Calculated properties

PdPtSn2S8 [P-1]
functional: r2SCAN+D3(BJ)
cell volume: 248.3 Å³
number of formula units Z: 1

CaCdZn₃Se₅ (calcium cadmium zinc selenide) [Imm2]
functional: DFT-PBEsol
unit-cell volume (20 atoms): 511.1 Å³

Rb2YNpO6 [Fm-3m]
functional: DFT (r2SCAN)
unit-cell volume (40 atoms): 635.6 Å³

Y₂CoPt₃Si₄ (yttrium cobalt platinum silicide) [P4̄m2]
functional: DFT-PBEsol
cell volume (Z = 1): 163.0 Å³